Within r²SCAN, ordered Ga0.5Al0.5P (space group R3m) is found to have an effective longitudinal optical phonon frequency of 54 meV. Within r²SCAN, ordered Ba0.5Sr1.5Si (space group Pmc2_1) is found to have an effective longitudinal optical phonon frequency of 23 meV. KVO2(SO4) (space group P2_12_12_1) was studied in r²SCAN, where its effective longitudinal optical phonon frequency equals 54 meV. Mg2SnSe4 (space group Pnma) was studied in r²SCAN+rVV10 and r²SCAN, where its effective longitudinal optical phonon frequency equals 33 meV.